amorphous Si79Ca21 oxynitride with 32% N was studied in r²SCAN+rVV10 (remark: a learned potential made the glass), where its density equals 2.76 g/cm³. Zn4TeS3 in R3m, #160 was studied in r2SCAN, where its mean electron effective mass equals 0.18 m_e. Li4Ba2GeSi in Pmm2, #25 was studied in r2SCAN, where its interband ε2 (0.5 eV) equals 0.69, its interband ε2 (0.75 eV) equals 2.1, its interband ε2 (1 eV) equals 2.9, its interband ε2 (1.25 eV) equals 6.2, its interband ε2 (1.5 eV) equals 16 and its interband ε2 (2 eV) equals 14. Mo5Ge3 in P63/mcm was studied in r2SCAN, where its lattice constant a equals 7.427 Å and its lattice constant c equals 5.122 Å. the Nb3S5(100) surface in P1, #1 (top layer Nb, then S, S, NbS, S and NbS) was studied in r2SCAN, where its work function equals 4.63 eV. Within r2SCAN, CoPt6Zn in P4/mmm, #123 is found to have a shear modulus of 82.3 GPa, a Young's modulus of 222 GPa, a Poisson ratio of 0.35, a density of 18.4 g/cm³, a hydrostatic bulk modulus of 241 GPa and a universal anisotropy index of 0.32. Within HSE06, Cs2AgGaF6 in Fm-3m, #225 is found to have a calculated least direct gap of 4.88 eV and a calculated band gap with spin-orbit coupling of 4.82 eV. CuAgIn2 in Amm2, #38 was studied in r2SCAN, where its mean Bader basin volume (Cu) equals 16.0 Å³, its mean Bader basin volume (Ag) equals 19.7 Å³ and its mean Bader basin volume (In) equals 20.7 Å³. Within r2SCAN, NaLiSiF6 in P312, #149 (at 300 K) is found to have a median free path (heat carriers) of 9.6 nm, a median speed (heat carriers) of 2.5 km/s and a median lifetime (heat carriers) of 4.4 ps. Within r²SCAN + spin-orbit coupling, La2CrPd3As4 in P-4m2, #115 is found to have an orbital moments (spins along c, La) of -0.003 μB. Within r²SCAN shifted to the HSE06 gap, CsKCl2F2 in I4mm, #107 is found to have a refractive index at 589 nm (across c) of 1.49 and a refractive index at 589 nm (along c) of 2.02. Within r²SCAN+rVV10, Sr2CaPd4Bi3 in P-4m2 is found to have an interband ε2 (0.5 eV) of 51, an interband ε2 (0.75 eV) of 36, an interband ε2 (1 eV) of 19, an interband ε2 (1.25 eV) of 14, an interband ε2 (1.5 eV) of 17 and an interband ε2 (2 eV) of 11. Zr3Ta3Ir2 in Pmm2, #25 was studied in r2SCAN, where its density of states within about 0.2 eV of the Fermi level equals 0.729 states/eV per atom. Within r²SCAN+U, Cs3NpCl8 in Cc, #9 is found to have an other spins edge below the valence band top of 0.02 eV and an other spins edge above the conduction band bottom of 1.39 eV. Within r2SCAN, RuRhZnGe in F-43m, #216 is found to have a states at the Fermi level per eV per atom of its element (Ru 4d) of 0.53, a states at the Fermi level per eV per atom of its element (Rh 4d) of 0.27, a states at the Fermi level per eV per atom of its element (Zn 3d) of 0.017, a states at the Fermi level per eV per atom of its element (Ge 4s) of 0.048 and a states at the Fermi level per eV per atom of its element (Ge 4p) of 0.12. La6Sn2Te3Se in C2/m was studied in r²SCAN+rVV10, where its states at the Fermi level per eV per atom of its element (Se 4p) equals 0.037. Mn3GaVSe8 in R3m, #160 was studied in r2SCAN, where its formation energy equals -0.75 eV/atom. Within r²SCAN+rVV10 with HSE06 band edges, a film of hexagonal Zn(0001) on orthorhombic Y3GaO6(110) (remark: this method failed a lab check: a barrier's change between two metals on one substrate) is found to have an electron barrier of 2.00 eV and a hole barrier of 3.43 eV. Within r2SCAN, Eu5O4(SeO3)2I3 in C2/m, #12 is found to have a calculated band gap of 0.00 eV. Hf2MoC3 in P-3m1, #164 was studied in r2SCAN, where its mean interband ε2 from 800 to 2500 nm equals 35. SiO2 (silica) in P6_322, #182 was studied in LDA, where its calculated band gap equals 5.39 eV. Experiment gives SiO2 (amorphous, fused silica) a band gap of 9.0 eV (298 K). Within r2SCAN, CdZnGe in Cmcm, #63 (remark: doubtful: it relaxed to a cell whose proportions differ from the given one's by over 8%) is found to have a volume of 21.0 Å³/atom. BaAu2Zn6 in P4/mmm, #123 was studied in r2SCAN, where its states at Fermi level with spin-orbit coupling equals 0.33 per eV per atom. Within r²SCAN+D3(BJ)-ATM, Cu2ZnSnSe4 in I-42m is found to have a calculated widest gap near the Fermi level of 0.255 eV and a calculated gap between filled and empty levels of 0.000 eV. In the lab, Cu2ZnSnSe4 (kesterite, I-4) shows a band gap of 1.0 eV (approximate value). pyrite-type lead dioxide (-1% biaxial strain in the (001) plane) was studied in r2SCAN, where its calculated band gap equals 0.00 eV. When unstrained PbO2 (β, P42/mnm) is measured, the optical gap is 1.7 eV. A Li-on-Sr substitution in Ba2SrSeO6 in Fm-3m, #225 was studied in r²SCAN with HSE06 band edges, where its zero phonon line (electron capture at charge 0) equals 3.67 eV, its relaxation energy (electron capture at charge 0) equals 1.04 eV, its mean phonon energy (electron capture at charge 0) equals 56 meV, its lower bound on the Huang Rhys factor (electron capture at charge 0) equals 18.7, its classical barrier to nonradiative capture (electron capture at charge 0) equals 1.66 eV and its emission peak if radiative (electron capture at charge 0) equals 2.63 eV. Within r2SCAN, Mg2NbN3 in C2/c, #15 is found to have an electron mass (at 11° from [10−1]) of 0.39 m_e, an electron mass (at 20° from [101]) of 0.99 m_e and an electron mass (along b) of 1.2 m_e. Within r²SCAN with HSE06 band edges, Al on Hf's site in Hf3ZrO8 in P-1 (site 2i at 0.22 0.21 0.98, in the growth that favours it most) is found to have a formation energy with Fermi level at valence band top (charge +1) of 2.18 eV, a formation energy with Fermi level at valence band top (charge 0) of 2.81 eV and a formation energy with Fermi level at valence band top (charge -1) of 3.92 eV. MoSi2-type Ti2Zn was studied in the RPA on formation and cohesion (on r²SCAN's orbitals), where its cohesive energy by the RPA equals 3.60 eV per atom. Within r2SCAN, MgZr in P-3m1, #164 is found to have a colour CIELAB (L*) of 82, a colour CIELAB (a*) of 6, a colour CIELAB (b*) of 0.00 and a colour CIELAB (C*) of 6. Ba2InTcO6 in Fm-3m, #225 was studied in r2SCAN, where its Curie temperature equals 219 K, its mean field temperature equals 274 K, its Curie Weiss temperature equals 274 K and its magnon bandwidth equals 95 meV. the monoclinic cesium hydrogen sulfate(100) surface (top layer O, then O and Cs, from the bulk band edges) was studied in HSE06, where its surface ionization energy equals 8.14 eV.